Computed values

Task: estimate the r²SCAN+rVV10 result for Ag$_{6}$SeCl$_{12}$ [R-3, #148].
Answer: ħω_p 0.64 eV, RMS Fermi velocity 1.13 ×10⁵ m/s, figure of merit ρ$_{0λ}$ 151 ×10⁻¹⁶ Ω m², lowest plasma frequency ω$_{p}$ 0.16 eV, largest principal plasma frequency 0.78 eV and ρλ product along the best axis 105 ×10⁻¹⁶ Ω m²

Task: estimate the r2SCAN result for ordered In$_{0.2}$Ga$_{0.4}$Al$_{0.4}$As [I-4m2, #119].
Answer: softest optical mode frequency at q = 0 (negative if unstable) 53.74 cm^-1, mean phonon thermal conductivity κ$_{ph}$ at a temperature of 300 K 21.13 W m-1 K-1, phonon thermal conductivity κ$_{ph}$ in the plane normal to c at 300 K 25.45 W m-1 K-1 and directionally averaged lattice thermal conductivity at 300 K without isotope scattering 21.30 W m-1 K-1

Q: What does HSE06 + spin-orbit coupling give for the interface of AlGaAs (Al content 37.5%) with ZnSSe (Se content 75%) grown on GaAs(110) (remark: this method failed a lab check: barrier for electrons)?
A: The conduction band discontinuity ΔE$_{c}$ (positive if higher in the second layer) is -0.344 eV.

Q: What does r2SCAN give for NdPtIn [P-62m, #189]?
A: The E$_{form}$ is -1.1 eV atom⁻¹.

Q: What does r2SCAN give for Sc5PtAu4 [P4/mmm]?
A: The E$_{form}$ is -1.0 eV atom⁻¹.

Task: estimate the r²SCAN+U result for RbBaCrF$_{6}$ [Imma, #74].
Answer: electron occupation of the 2p subshell per fluorine atom 5.7 and occupied F 2p band centre relative to the VBM -3.23 eV

Q: What does r2SCAN give for Ce$_{2}$Pa$_{2}$O$_{7}$ [Fd-3m, #227]?
A: The formation energy relative to the convex hull is 3 meV per atom, the cohesion energy is 7.48 eV atom⁻¹, the theoretical density is 8.45 g/cm³ and the spin-orbit-corrected formation energy per atom is -3.807 eV atom⁻¹.

Task: estimate the LDA result for HfTi$_{2}$In [Pmmm, #47].
Answer: DOS within ~0.2 eV of E$_{F}$ 1.254 states/eV per atom and average band velocity magnitude at E$_{F}$ 2.312 10⁵ m/s

Q: What does r2SCAN give for TaW$_{4}$Mo [P2$_{1}$/m, #11]?
A: The N(E$_{F}$) including spin-orbit coupling is 0.36 per eV per atom.

Task: estimate the r2SCAN result for Hf2Co3Sn2 [R3m].
Answer: E$_{form}$ -0.4 eV atom⁻¹

Q: What does r2SCAN give for a substitutional Ru impurity (Ru$_\text{Al}$) in aluminum (Al) [I4/mmm, #139] (Ru doping level: 6.25%)?
A: The DOS within ~0.4 eV of E$_{F}$ is 0.421 states/eV per atom.

Q: What does r2SCAN give for Mg$_{2}$IrSn [F-43m, #216]?
A: The theoretical density is 8.62 g/cm³, the decomposition energy ΔE$_{d}$ (compound minus competing phases) is 196 meV per atom, the cohesion energy is 3.71 eV atom⁻¹ and the D(E$_{F}$) is 0.32 per eV per atom.